| compound | space group | system | method | remark | result |
|---|---|---|---|---|---|
| VNa₂CsO₄ | I4̄2m, No. 121 | - | r²SCAN | - | electrons per atom (filled shells, Cs 5p) 5.9; band centre from the valence band top (filled shells, Cs 5p) -6.36 eV; electrons per atom (filled shells, V 3d) 3.0; band centre from the valence band top (filled shells, V 3d) -2.53 eV; electrons per atom (filled shells, O 2p) 5.0; band centre from the valence band top (filled shells, O 2p) -1.49 eV |
| AlFePa | P6̄2m, No. 189 | - | r²SCAN | - | net moment 0.14 μB/atom |
| ordered Mg₀.₅Cd₀.₅S | I4̄2d, No. 122 | - | r²SCAN | - | hole mass (in the ab plane) 1.3 m_e; hole mass (along c) 1.3 m_e |
| SrLa4Si3O13 | P63 | - | HSE06 | - | theoretical band gap 6.47 eV |
| Ga₉Co₂Sr | P6/mmm, No. 191 | - | r²SCAN | - | shear modulus 54.1 GPa; Young's modulus 134 GPa; Poisson ratio 0.24; density 6.75 g/cm³; hydrostatic bulk modulus 86.9 GPa; universal anisotropy index 0.07 |
| MnCuYGe₂ | I4̄m2, No. 119 | -0.75% axial strain in the [110] direction | HSE06 | - | lowest optical phonon at the zone centre (negative if imaginary) 92.45 cm⁻¹ |
| monoclinic HfO2 | P21/c | - | r²SCAN | - | mean phonon frequency (Hf) 170 cm-1; mean phonon frequency (O) 468 cm-1 |
| ZnGeF₆ | P3̄1c, No. 163 | - | PET-MAD-S 1.6 (machine-learned potential) | without LO-TO splitting | top optical phonon 677 cm-1 |
| WV₃Se₈ | Cm, No. 8 | - | r2SCAN+rVV10 | - | bulk over shear modulus 1.60; longitudinal sound speed 3.55 km/s; transverse sound speed 2.07 km/s; mean sound speed 2.29 km/s; Debye temperature 250 K; minimum lattice thermal conductivity 0.57 W/(m K) |
| MgIn3 | P4/mmm | - | r²SCAN | - | energy of formation -0.05 eV/atom |
| Pm-3m PrCd(100) on Pm-3m TbZn(110) | - | - | r2SCAN+rVV10 | - | work of separation 1.89 J/m²; shortest distance across 2.67 Å; contact potential 0.252 eV |
| CaSnF6 | Fm-3m | electrons | r2SCAN with spin–orbit coupling | - | Seebeck coefficient at 900 K (doping 1e+18 per cm³) -600 μV/K; Seebeck coefficient at 900 K (doping 1e+19 per cm³) -402 μV/K; Seebeck coefficient at 900 K (doping 1e+20 per cm³) -212 μV/K; Seebeck coefficient at 900 K (doping 1e+21 per cm³) -68 μV/K |
| CuPt₁₄Co | Amm2, No. 38 | - | r²SCAN | - | states at Fermi level with spin-orbit coupling 1.23 per eV per atom; cohesive energy with spin-orbit coupling 5.06 eV/atom |
| ordered Rb₀.₅Na₀.₅FeI₄ | P3̄, No. 147 | - | r2SCAN+U+rVV10 | - | energy above hull 61 meV/atom; density 4.23 g/cm³; formation energy with spin-orbit coupling -0.691 eV/atom |
| TcFrO₄ | I4₁/amd, No. 141 | - | r2SCAN with spin–orbit coupling | - | r2SCAN gap with the coupling 3.99 eV |
| In3Ga2NSb4 | Imm2 | - | PBEsol | - | energy of formation 0.11 eV/atom |
| NpAc₆O₁₂ | R3̄, No. 148 | - | r²SCAN | - | energy of formation -3.62 eV/atom |
| C₁₀H₁₄Cl₂N₁₀O | P2/c, No. 13 | - | r2SCAN+rVV10 | - | electrons per atom (filled shells, N 2p) 3.7; band centre from the valence band top (filled shells, N 2p) -5.06 eV; electrons per atom (filled shells, Cl 3p) 5.7; band centre from the valence band top (filled shells, Cl 3p) -0.87 eV |
| Sn₃PbTe₄ (201) surface | Cmmm, No. 65 | terminated by Sn3PbTe4 over Sn3PbTe4, from the bulk band edges | HSE06 | - | surface ionization energy 3.95 eV |
| Pt₆MnHf | P4/mmm, No. 123 | - | r²SCAN | - | magnetisation 0.46 T; spin polarisation at Fermi level 4 % |
| Mo₃Mg₂O₈ | P6₃mc, No. 186 | Ge_{O} defect (next to 2 Mg and 2 Mo), 1/16 substitution | r²SCAN | doubtful: the cell's symmetry or starting geometry may have kept it from a lower structure | density of states within about 0.4 eV of the Fermi level 0.235 states/eV per atom |
| Al₂Pt₅O₄ | P3m1, No. 156 | - | r²SCAN | - | density 13.91 g/cm³; energy above competing phases 44 meV/atom; states at Fermi level 0.42 per eV per atom |
| Sn₂MgLa | I4̄2m, No. 121 | - | r²SCAN | without LO-TO splitting | top optical phonon 208 cm-1 |
| amorphous Ga2O3 | - | P on O's site, mean over sites, Fermi level at the valence band's top, against black P and O2 molecules | r²SCAN | the same calculation in HSE06 failed its lab check; a learned potential made the glass | formation energy (charge +1) 3.11 eV; formation energy (charge 0) 5.45 eV; formation energy (charge -1) 7.04 eV |
| Al₁₈V₂Mg₃ | Fd3̄m, No. 227 | - | r²SCAN | - | rms displacement along one axis at 298 K (Mg) 0.113 Å; rms displacement along one axis at 298 K (V) 0.059 Å; rms displacement along one axis at 298 K (Al) 0.085 Å |
| C₁₁H₁₁N₃O₂S | P1̄, No. 2 | - | r2SCAN+rVV10 | - | nearest neighbours (H–N) 1.05 Å; nearest neighbours (C–H) 1.08 Å; nearest neighbours (C–N) 1.33 Å; nearest neighbours (C–C) 1.38 Å; nearest neighbours (O–S) 1.43 Å |
| Ru₂Lu₃Ge₃ (010) surface | Cmcm, No. 63 | - | RPBE | on (010), nearest to Ge | barrier to splitting gaseous N2 in RPBE 0.61 eV; barrier to splitting adsorbed N2 in RPBE 1.05 eV; transition-state energy for splitting N2 in RPBE 0.61 eV; energy of N2's fragments side by side in RPBE -1.46 eV |
| scheelite-type AgTcO4 | I41/a | (112) surface, ending in O over O, O and O, from the bulk band edges | HSE06 | - | surface electron affinity 5.41 eV |
| Zn₄RhNi₂ | I4/mmm, No. 139 | - | r²SCAN | - | reflectance (450 nm) 47 %; reflectance (550 nm) 62 %; reflectance (633 nm) 65 %; reflectance (650 nm) 65 % |
| C₁₄H₁₀F₃NO | P1̄, No. 2 | - | r2SCAN+rVV10 | - | distance to the next valence band 0.00 eV |
| a-H₉Si₉₁ (2.272 g/cm3) | - | - | r²SCAN | a learned potential made the glass | static dielectric constant 15.844 |
| Al₄AgY₅ | P4/mmm, No. 123 | - | r²SCAN | - | electrons per atom (filled shells, Y 4d) 2.2; band centre from the Fermi level (filled shells, Y 4d) -2.07 eV; electrons per atom (filled shells, Ag 4d) 9.7; band centre from the Fermi level (filled shells, Ag 4d) -5.13 eV; electrons per atom (filled shells, Al 3p) 2.2; band centre from the Fermi level (filled shells, Al 3p) -2.20 eV |